First-principles data

## MgHgS2 [Pna21, orthorhombic]
DFT-PBEsol results
unit-cell volume: 381.9 Å³
number of formula units Z: 4
volume per atom: 23.87 Å³

## Y3Ga2Sn3 [Cmcm, orthorhombic]
DFT (r2SCAN) results
unit-cell volume (32 atoms): 770.2 Å³

## BaPtZn2 [R-3m, rhombohedral]
DFT (r2SCAN) results
unit-cell volume (hexagonal axes, 12 atoms): 285.8 Å³
volume per atom: 23.82 Å³

## PtCo3Ge2Si2 [Pm]
DFT-PBEsol results
unit-cell volume (Z = 1): 102.9 Å³

## rock-salt LuS [Fm-3m, cubic]
DFT (r2SCAN) results
unit-cell volume: 154.0 Å³
number of formula units Z: 4
volume per atom: 19.25 Å³

## Co3CuNi4 [P4/mmm, tetragonal]
DFT (r2SCAN) results
unit-cell volume (Z = 1): 85.48 Å³
volume per atom: 10.69 Å³

## TiRh6Au2 [Immm, orthorhombic]
DFT-PBEsol results
unit-cell volume (Z = 2): 261.0 Å³

## Sn3SiC4 [P-43m, cubic]
DFT-PBEsol results
unit-cell volume: 114.6 Å³
number of formula units Z: 1

## orthorhombic EuMnO3
DFT-PBEsol results
unit-cell volume (Z = 4): 216.0 Å³

## Ni3Ag3Al2 [Pmm2]
DFT-PBE results
unit-cell volume: 113.6 Å³
number of atoms in the cell: 8

## Ba2MgCu3Sn4 [P-4m2]
DFT (r2SCAN) results
unit-cell volume (10 atoms): 247.3 Å³

## Cs4FeGa3S8 [P1]
DFT (r2SCAN) results
unit-cell volume (Z = 1): 501.8 Å³
volume per atom: 31.36 Å³

## PtAu [R-3m]
EAM (force field) results
unit-cell volume (hexagonal axes): 95.73 Å³
number of atoms in the cell: 6
volume per atom: 15.96 Å³

## HgTe [F-43m, cubic]
SOGGA11 results
unit-cell volume (Z = 4): 310.7 Å³

## KScNiF6 [Imma]
PBE+U results
unit-cell volume (Z = 4): 603.0 Å³
volume per atom: 16.75 Å³

## Ti2Ni3As4 [P-3m1, trigonal]
r2SCAN+rVV10 results
unit-cell volume (Z = 1): 136.0 Å³
volume per atom: 15.11 Å³

## VMoN2 [P-6m2, hexagonal]
PET-OMat-S (machine-learned potential) results
unit-cell volume (4 atoms): 37.68 Å³

## PbSnF4 [P21]
DFT-PBE results
unit-cell volume: 231.7 Å³
number of formula units Z: 2

## IrAsTe [P21/c]
PET-OMAD-S (machine-learned potential) results
unit-cell volume: 246.2 Å³
number of atoms in the cell: 12

## strontianite (SrCO3)
DFT (r2SCAN) results
unit-cell volume: 258.4 Å³
number of formula units Z: 4
volume per atom: 12.92 Å³

## KLiO [Cmce, orthorhombic]
DFT (r2SCAN) results
unit-cell volume: 380.6 Å³
number of formula units Z: 8

## Li4YSc3Te8 [C2/m, monoclinic]
DFT (r2SCAN) results
unit-cell volume (Z = 2): 848.8 Å³

## zinc-blende GaP
MACE-MPA-0 (machine-learned potential) results
unit-cell volume (8 atoms): 167.1 Å³

## VNbGe4 [C2/m, monoclinic]
DFT-PBEsol results
unit-cell volume (12 atoms): 181.9 Å³

## ScAl4N5 [Immm]
GAM results
unit-cell volume (20 atoms): 182.5 Å³
volume per atom: 9.125 Å³

## Ag5Br4Cl2 [C2/m, monoclinic]
r2SCAN+rVV10 results
unit-cell volume: 551.5 Å³
number of formula units Z: 2

## TiHf2NbO8 [Cmmm]
MACE-MPA-0 (machine-learned potential) results
unit-cell volume: 292.7 Å³
number of atoms in the cell: 24

## LiCdGaTe3 [Cm, monoclinic]
DFT-PBEsol results
unit-cell volume (12 atoms): 369.0 Å³

## ZnS2O6F2 [P-3, trigonal]
r2SCAN+rVV10 results
unit-cell volume: 140.7 Å³
number of formula units Z: 1

## FePd7 [Fm-3m, cubic]
SevenNet-0 (machine-learned potential) results
unit-cell volume (32 atoms): 484.6 Å³
volume per atom: 15.14 Å³

## AcPuTe2 [R-3m, rhombohedral]
r2SCAN+rVV10 results
unit-cell volume (hexagonal axes): 412.1 Å³
number of formula units Z: 3

## CaCu2O4 [Pmna, orthorhombic]
PBEsol+U results
unit-cell volume: 167.9 Å³
number of atoms in the cell: 14